Task: estimate the r2SCAN+rVV10 result for In3GaBi4 (P-43m, #215).
Answer: magnetic moment per formula unit 0.00 μB

Q: What does r2SCAN+rVV10 give for Ta7S12 (P-31m, #162) (remark: the magnetic order is undecided)?
A: The net moment is 0.00 μB/formula unit.

Task: estimate the r2SCAN+U result for Pb2CeMnO6 (C2/m, #12).
Answer: magnetic moment 0.00 μB/formula unit

Q: What does BLYP give for BaFe2HfO6 (P4/mmm) (remark: another spin order may be lower)?
A: The total spin moment is 5.14 μB per formula unit.

Task: estimate the r2SCAN+rVV10 result for NaBi3Se5 (C2/m, #12).
Answer: magnetic moment per formula unit 0.00 μB

Q: What does DFT-PBE give for Y2Hf5O13 (P-1)?
A: The total magnetic moment is 0.00 μB per formula unit.

Q: What does PBE0 give for potassium hexafluorobromate (F-43m, #216)?
A: The total magnetic moment per formula unit is 0.00 μB.

Task: estimate the DFT-r2SCAN result for orthorhombic zirconium ruthenium phosphide.
Answer: total spin moment 0.00 μB/formula unit

Q: What does DFT-r2SCAN give for CuRhF6 (R-3, #148)?
A: The total magnetic moment is 2.0 μB per formula unit.

Q: What does DFT-r2SCAN give for NiZnGa (P4/nmm, #129)?
A: The magnetic moment is 0.00 μB per formula unit.

Task: estimate the DFT-r2SCAN result for Y4Si12O5 (P-3m1, #164).
Answer: total spin moment 0.00 μB/formula unit

Task: estimate the DFT-r2SCAN result for LiLuIn2 (Fm-3m).
Answer: total spin moment per formula unit 0.00 μB

Q: What does DFT-r2SCAN give for Co2Pt3Ni2 (R3m, #160) (remark: another spin order may be lower)?
A: The total magnetic moment is 6.32 μB per formula unit.

Task: estimate the r2SCAN+rVV10 result for RuTeF (P3m1) (remark: another spin order may be lower).
Answer: net magnetic moment 1.00 μB/formula unit

Task: estimate the DFT-r2SCAN result for PaNpZr2N4 (P2/m, #10).
Answer: total magnetic moment per formula unit 0.00 μB

Q: What does DFT-r2SCAN give for LiTmS2 (R-3m) (remark: other calculations of this phase find no net moment)?
A: The total magnetic moment is 2.00 μB per formula unit.

Task: estimate the DFT-r2SCAN result for TiCu4 (I4/m, #87).
Answer: magnetic moment 0.00 μB per formula unit

Q: What does DFT-r2SCAN give for Am9O16 (P-1, #2)?
A: The total magnetic moment is 49.0 μB per formula unit.

Task: estimate the DFT-PBEsol result for CuCo (P-3m1).
Answer: net moment m per formula unit 0.00 μ_B

Q: What does DFT-HSE06 give for Li2GeTeO6 (R3, #146)?
A: The total spin moment is 0.00 μB/formula unit.

Q: What does DFT-r2SCAN give for GaAlTe2 (Pmn21)?
A: The total spin moment is 0.00 μB per formula unit.

Task: estimate the HSEsol result for FeB-type titanium monoboride.
Answer: total magnetic moment 0.00 μB per formula unit

Q: What does DFT-PBEsol give for Ba5Au4 (Cmce)?
A: The magnetic moment is 0.00 μB per formula unit.

Q: What does DFT-r2SCAN give for As2Se5 (P21/c)?
A: The net moment per formula unit is 0.00 μB.

Task: estimate the PBEsol+U result for LuCr2AlO6 (R3, #146) (remark: another spin order may be lower).
Answer: net moment 6.0 μB/formula unit

Task: estimate the r2SCAN+U result for hexagonal elpasolite Cs2NaCrF6 (remark: the magnetic order is undecided).
Answer: total spin moment per formula unit 3.0 μB

Task: estimate the DFT-r2SCAN result for LiLuGeO4 (P2/c, #13).
Answer: magnetic moment 0.00 μB/formula unit

Q: What does DFT-PBEsol give for CoRu2Pd (P4/mmm) (remark: doubtful; another spin order may be lower)?
A: The total magnetic moment is 1.14 μB per formula unit.

Task: estimate the DFT-PBEsol result for Fe3Co3Pt2 (Fmmm) (remark: another spin order may be lower).
Answer: total magnetic moment 13.56 μB per formula unit

Task: estimate the DFT-r2SCAN result for CuVMoTeO8 (P-1, #2).
Answer: net moment m per formula unit 0.00 μ_B

Q: What does r2SCAN+rVV10 give for PbGe3Se4 (Pmc21, #26)?
A: The magnetic moment is 0.00 μB per formula unit.

Task: estimate the DFT-r2SCAN result for Mo3Be8Al (R3m, #160).
Answer: total spin moment 0.00 μB/formula unit